According to PBEsol, hexagonal Zr3PtPd2Al3 (space group P-62m, #189) has a conventional cell volume of 156.8 Å³ and a number of atoms in the cell of 9.

According to PET-OMat-S (machine-learned potential), orthorhombic Cu2SbSn (space group Cmmm, #65) (remark: doubtful: it relaxed to a cell whose proportions differ from the given one's by over 8%) has a conventional cell volume (Z = 2) of 153.6 Å³ and a volume per atom of 19.20 Å³.

At the r²SCAN level, rhombohedral NaLi4NBr2 (space group R-3m, #166) shows a conventional cell volume (hexagonal axes) of 391.8 Å³, a number of formula units Z of 3 and a volume per atom of 16.32 Å³.

According to MACE-MPA-0 (machine-learned potential), orthorhombic TaNb2Mo3 (space group Cmmm, #65) has a conventional cell volume of 203.2 Å³ and a number of formula units Z of 2.

According to SevenNet-0 (machine-learned potential), orthorhombic CoAg3 (space group Cmmm, #65) has a conventional cell volume (8 atoms) of 129.6 Å³ and a volume per atom of 16.20 Å³.

According to HSE06, In2Ge2Te7 (space group Fd-3m) has a conventional cell volume of 2769 Å³ and a number of atoms in the cell of 88.

At the HSE06 level, MgBeZn2Te4 (space group P3m1) shows a conventional cell volume of 227.6 Å³, a number of atoms in the cell of 8 and a volume per atom of 28.45 Å³.

According to r2SCAN+rVV10, 1T-MnO2 (space group P-3m1, #164) has a conventional cell volume (3 atoms) of 31.11 Å³ and a volume per atom of 10.37 Å³.

At the BEEF-vdW level, triclinic Si3GeTe4I4 (space group P1, #1) shows a conventional cell volume of 494.7 Å³, a number of atoms in the cell of 12 and a volume per atom of 41.22 Å³.

At the PBEsol level, ideal beta-cristobalite SiO2 shows a conventional cell volume of 411.3 Å³, a number of formula units Z of 8 and a volume per atom of 17.14 Å³.

At the r²SCAN level, rhombohedral Fe6AlGe (space group R-3m, #166) shows a conventional cell volume (hexagonal axes) of 288.2 Å³ and a number of formula units Z of 3.

At the PBEsol level, tetragonal Tl2SeBr6 (space group I4/m, #87) shows a conventional cell volume of 537.0 Å³ and a number of atoms in the cell of 18.

At the r²SCAN level, trigonal Sc2CuAuSi2 (space group P3m1, #156) shows a conventional cell volume (Z = 1) of 100.1 Å³.

According to PBEsol, γ-CsPbI3 (space group Pnma) has a conventional cell volume (20 atoms) of 927.4 Å³ and a volume per atom of 46.37 Å³.

At the HSE06 level, tetragonal Sr2MnRuO6 (space group I4/m, #87) shows a conventional cell volume (20 atoms) of 238.6 Å³.

According to r²SCAN, hexagonal TiNi3 (space group P6_3/mmc, #194) has a conventional cell volume (Z = 2) of 91.12 Å³.

According to PBEsol, rhombohedral CaZnCdSO6 (space group R3, #146) (remark: doubtful: the cells may differ in a second way, such as a distortion that only some of them made, so their differences needn't come from the stated change) has a conventional cell volume (hexagonal axes, Z = 3) of 320.0 Å³ and a volume per atom of 10.67 Å³.

According to PET-MAD-S 1.6 (machine-learned potential), monoclinic PtPd2Cd (space group C2/m, #12) has a conventional cell volume (Z = 2) of 128.1 Å³.

According to HSE06, cubic SrNbS3 (space group Pm-3m, #221) has a conventional cell volume (5 atoms) of 111.5 Å³ and a volume per atom of 22.30 Å³.

According to LDA, orthorhombic Pb3Se4 (space group Pbam, #55) has a conventional cell volume (14 atoms) of 380.1 Å³.

According to PBE, CrNi3Tl2Se4 (space group P-4m2) has a conventional cell volume (Z = 1) of 216.6 Å³.

According to rev-vdW-DF2, monoclinic TiMoS4 (space group Cm, #8) has a conventional cell volume of 433.3 Å³ and a number of formula units Z of 4.

According to r2SCAN+rVV10, rhombohedral Hf5P2Te4 (space group R-3m, #166) has a conventional cell volume (hexagonal axes) of 754.4 Å³ and a number of atoms in the cell of 33.

At the HSE06 level, Rb2LiAlF6 (space group Fm-3m) shows a conventional cell volume (40 atoms) of 539.1 Å³.